BaW6Br3Cl11 (P1) / r²SCAN / density: 4.94 g/cm³ / energy above competing phases: -3 meV/atom / cohesive energy: 4.40 eV/atom
Na3Ag3W2O6F6 (R-3) / r²SCAN / density: 5.97 g/cm³ / energy above competing phases: -24 meV/atom / cohesive energy: 4.71 eV/atom
glassy Hf0.35La0.25Y0.25Ti0.15O1.75 / r²SCAN+rVV10 (remark: a learned potential made the glass) / density: 6.83 g/cm³
amorphous As27Ge21Si18Se34 / r²SCAN+rVV10 (remark: a learned potential made the glass) / density: 4.27 g/cm³
ordered KTe0.5S1.5 (No. 62) / r²SCAN+rVV10 / density: 2.96 g/cm³ / energy above competing phases: 15 meV/atom / cohesive energy: 3.13 eV/atom
AlNiTa6 (No. 200) / r²SCAN / density: 14.48 g/cm³ / mean distance to the nearest neighbour: 2.617 Å / lattice constant a: 5.121 Å / mean distance from the Ta site to its 14 nearest neighbours: 2.976 Å
Ti2AsTe2 (No. 166) / r²SCAN / density: 5.91 g/cm³ / energy above competing phases: -3 meV/atom / cohesive energy: 4.28 eV/atom / states at Fermi level: 0.45 per eV per atom
Al3Ga6InMg5Te20 (No. 5) / r²SCAN / density: 4.74 g/cm³ / energy above competing phases: 10 meV/atom / cohesive energy: 3.03 eV/atom
glassy Ge24Sb24Te52 / a learned potential / density: 5.798 g/cm³ / number density: 30.898 atoms/nm³ / mean coordination: 3.180
GeSbTe (No. 156) / r²SCAN+rVV10 / density: 6.22 g/cm³ / energy above competing phases: 46 meV/atom / cohesive energy: 3.15 eV/atom
SrCaAu2As2 (Pnnm) / r²SCAN+rVV10 / density: 8.02 g/cm³ / states at Fermi level: 0.031 per eV per atom
In5As3S3 (No. 25) / r²SCAN / density: 4.72 g/cm³ / energy above competing phases: 43 meV/atom / cohesive energy: 3.20 eV/atom